Ba₂CdAs₂ (No. 36) by HSE06 → cell volume V 656.0 Å³, number of atoms in the cell 20
ThRuZnH₂ (No. 194) by PBEsol → volume of the conventional unit cell 129.8 Å³, number of formula units Z 2
InGa4P5 (Imm2) by GFN1-xTB (tight binding) → conventional cell volume 459.2 Å³, number of atoms in the cell 20
titanium orthosilicate (No. 152) by r2SCAN → cell volume 278.1 Å³, number of formula units Z 3, volume per atom 15.45 Å³
galena (lead monosulfide) (No. 225) by LDA → unit cell volume (Z = 4) 200.4 Å³, volume per atom 25.05 Å³
K2SnF6 (P-3m1) by PBEsol → cell volume (9 atoms) 138.9 Å³
Ga3Bi (P63/mmc) by PBEsol → unit cell volume (Z = 2) 174.0 Å³, volume per atom 21.76 Å³
Zn₅Fe₂O₈ (No. 160) by r2SCAN+U → unit cell volume (hexagonal axes, Z = 3) 515.7 Å³, volume per atom 11.46 Å³
silver indium ditelluride (No. 65) by r2SCAN+rVV10 → conventional cell volume (16 atoms) 565.8 Å³
Ba₄BiInO₈ (No. 65) by r2SCAN → cell volume V 484.1 Å³, number of formula units Z 2
RbAuTe (No. 194) by r2SCAN+rVV10 → cell volume 196.7 Å³, number of formula units Z 2
Zr₄AgCu (No. 65) by MACE-MPA-0 (machine-learned potential) → unit cell volume 246.3 Å³, number of formula units Z 2
SrCaLi2HfSe5 (Cm) by BEEF-vdW → cell volume 483.0 Å³, number of formula units Z 2
SrCu (P63/mmc) by SevenNet-l3i5 (machine-learned potential) → unit cell volume 251.3 Å³, number of atoms in the cell 8
NaSrHfNbO₆ (No. 216) by PBEsol → cell volume V (Z = 4) 521.1 Å³
Ge2S3H2 (R-3) by HSE06+D3 → cell volume V (hexagonal axes) 1828 Å³, number of atoms in the cell 84